Computed values

DFT (r2SCAN) run on L12 UIn3 finished: unit cell volume (4 atoms) = 99.28 Å³
r2SCAN+U run on rubidium hexafluoromanganate(IV) (Rb2MnF6) in No. 225 finished: unit cell volume (36 atoms) = 608.0 Å³
PET-OMat-S (machine-learned potential) run on Cu4CdCaSn2S8 in No. 111 finished: unit cell volume = 355.1 Å³, number of atoms in the cell = 16, volume per atom = 22.19 Å³
DFT (r2SCAN) run on RbO in No. 64 finished: unit cell volume (16 atoms) = 352.5 Å³
TPSS run on HfNbZn6 in No. 123 finished: unit cell volume = 121.5 Å³, number of atoms in the cell = 8
r2SCAN+SOC run on Nb8AsP7 in No. 35 finished: unit cell volume = 517.2 Å³, number of formula units Z = 2
PET-OMAD-S (machine-learned potential) run on Pd5Ga in No. 59 finished: unit cell volume (12 atoms) = 172.4 Å³
DFT (r2SCAN) run on ScFeCo2 in No. 166 finished: unit cell volume (hexagonal axes, Z = 9) = 488.2 Å³
Stillinger-Weber (force field) run on Cd2Zn2SSe3 in Pm finished: unit cell volume (8 atoms) = 195.4 Å³
DFT (PBEsol) run on Ca2Zr2PbGeO10 in No. 1 finished: unit cell volume (Z = 1) = 216.5 Å³
DFT (r2SCAN) run on ScCuAlSn in No. 47 finished: unit cell volume (4 atoms) = 71.06 Å³
HSE06+D3 run on arsenic trifluoride (AsF3) in No. 63 finished: unit cell volume = 230.3 Å³, number of formula units Z = 4
SevenNet-l3i5 (machine-learned potential) run on CuCo6 in Cmcm finished: unit cell volume = 321.5 Å³, number of atoms in the cell = 28, volume per atom = 11.48 Å³
r2SCAN+D3(BJ)-ATM+SOC run on tantalum pentoxide (Ta2O5) in No. 12 (remark: doubtful: a label or description may not fit the structure that was computed) finished: unit cell volume (Z = 2) = 237.0 Å³, volume per atom = 16.93 Å³
DFT (r2SCAN) run on AuCuO in No. 63 finished: unit cell volume = 184.6 Å³, number of formula units Z = 4
DFT (r2SCAN) run on CdSiAsP in No. 9 finished: unit cell volume = 360.5 Å³, number of atoms in the cell = 16
DFT (PBEsol) run on W4Ni3 in No. 191 finished: unit cell volume = 92.94 Å³, number of formula units Z = 1
DFT (r2SCAN) run on La2Ag3GaAl4 in P-4m2 finished: unit cell volume (10 atoms) = 211.1 Å³
DFT (r2SCAN) run on TiSiSb in No. 129 finished: unit cell volume = 107.6 Å³, number of formula units Z = 2
DFT (PBEsol) run on Zr2AlC MAX phase finished: unit cell volume = 136.1 Å³, number of formula units Z = 2
PBE+D3(BJ) run on MoVS4 in No. 187 finished: unit cell volume (6 atoms) = 101.0 Å³, volume per atom = 16.84 Å³
r2SCAN+rVV10 run on Li2CdGeO4 in Pmn21 finished: unit cell volume (16 atoms) = 183.0 Å³
DFT (r2SCAN) run on magnesium dodecahydro-closo-dodecaborate (MgB12H12) in No. 148 finished: unit cell volume (hexagonal axes) = 714.0 Å³, number of atoms in the cell = 75
DFT (r2SCAN) run on MgBe6C2N2 in I4/mmm finished: unit cell volume (Z = 2) = 161.3 Å³
DFT (PBEsol) run on InGaN2 in Cm finished: unit cell volume = 319.9 Å³, number of atoms in the cell = 24
N12 run on W2B3 in Imm2 finished: unit cell volume = 97.54 Å³, number of atoms in the cell = 10, volume per atom = 9.754 Å³
PET-OMAD-S (machine-learned potential) run on ZrNiSi in No. 62 finished: unit cell volume (12 atoms) = 175.1 Å³, volume per atom = 14.59 Å³
DFT-LDA run on KYNb2O6 in No. 121 finished: unit cell volume (20 atoms) = 238.5 Å³
DFT (PBEsol) run on Ru2CuPtO8 in No. 71 finished: unit cell volume (Z = 2) = 248.0 Å³
DFT-LDA run on Ni2Al in No. 36 finished: unit cell volume (12 atoms) = 134.8 Å³
OFR2 run on ZrPd in No. 63 finished: unit cell volume = 149.8 Å³, number of formula units Z = 4
DFT (PBEsol) run on Mg3YLu2Ir2Au in No. 38 finished: unit cell volume = 360.5 Å³, number of atoms in the cell = 18, volume per atom = 20.03 Å³